Formula & Symmetry & Method & Result \\
\hline
Zr$_2$Ni$_3$Al$_9$ & C2/c & r²SCAN & volume of the unit cell 833.3 Å³; number of formula units Z 4 \\
MgSc$_2$In & C2/m & PBEsol & volume of the unit cell (8 atoms) 174.2 Å³ \\
Ba$_3$ZrO$_5$ & Cm & HSE06 & volume of the unit cell 329.9 Å³; number of formula units Z 2 \\
Pt$_6$In$_4$B & R$\bar{3}$m & r²SCAN & volume of the unit cell (hexagonal axes, Z = 3) 602.9 Å³; volume per atom 18.27 Å³ \\
Ta$_3$O$_7$F & Cmmm & PET-OMat-S (machine-learned potential) & volume of the unit cell 272.3 Å³; number of atoms in the cell 22; volume per atom 12.38 Å³ \\
GeAs$_2$S$_2$Te$_2$ & R3m & rVV10 & volume of the unit cell (hexagonal axes) 533.8 Å³; number of formula units Z 3; volume per atom 25.42 Å³ \\
Mn$_2$AlSi & I4mm & HSE06 & volume of the unit cell 100.5 Å³; number of formula units Z 2 \\
Cu$_5$Zn$_4$Ga & P4/mmm & r²SCAN & volume of the unit cell (10 atoms) 125.8 Å³ \\
La$_2$Ti$_2$SiO$_9$ & C2/m & r²SCAN & volume of the unit cell 698.9 Å³; number of formula units Z 4; volume per atom 12.48 Å³ \\
TaTi$_2$C$_2$ & P6$_3$/mmc & MACE-MPA-0 (machine-learned potential) & volume of the unit cell 127.7 Å³; number of formula units Z 2 \\
Cs$_2$HfSBr$_4$ & P4/mmm & r2SCAN+rVV10 & volume of the unit cell (Z = 1) 292.2 Å³ \\
CrB-type NiB & - & r2SCAN+rVV10 & volume of the unit cell 62.81 Å³; number of formula units Z 4 \\
KAgMnBr5 & C2/c & r2SCAN+U+rVV10 & volume of the unit cell (Z = 4) 992.6 Å³; volume per atom 31.02 Å³ \\
RbPtGa4Ge2 & P4/mmm & r2SCAN+rVV10 & volume of the unit cell (Z = 1) 174.2 Å³ \\
CuNi$_9$O$_{10}$ & P$\bar{1}$ & r2SCAN+U+rVV10 & volume of the unit cell 181.8 Å³; number of atoms in the cell 20 \\
Ba$_2$Ca$_2$CTe$_2$ & I4/mmm & r2SCAN+rVV10 & volume of the unit cell 446.9 Å³; number of formula units Z 2 \\
RbAgO & P4/nmm & PBEsol & volume of the unit cell 149.2 Å³; number of formula units Z 2 \\
NdTa$_2$O$_6$F & Imma & r2SCAN+rVV10 & volume of the unit cell (40 atoms) 567.2 Å³; volume per atom 14.18 Å³ \\
Hf2Ge & I4/mcm & LDA & volume of the unit cell (12 atoms) 219.8 Å³ \\
GdSi & Pnma & PET-OMat (a learned potential that was trained on PBE), at its own relaxed structure and not DFT's & volume of the unit cell (8 atoms) 179.0 Å³ \\
Sc2Ta2AlC2Cl & P63/mmc & r²SCAN & volume of the unit cell 235.7 Å³; number of atoms in the cell 16 \\
Mn$_4$Sb$_2$S$_7$ & P$\bar{1}$ & r2SCAN+rVV10 & volume of the unit cell 511.9 Å³; number of formula units Z 2 \\
Ca$_2$HfPbO$_6$ & P4/mmm & PBEsol & volume of the unit cell 140.3 Å³; number of formula units Z 1 \\
InAlPAs & P3m1 & SCAN & volume of the unit cell 96.24 Å³; number of formula units Z 1; volume per atom 24.06 Å³ \\